First-principles data

LiBaGaP2 (I-4m2) / RPBE / cell volume V (Z = 2): 224.4 Å³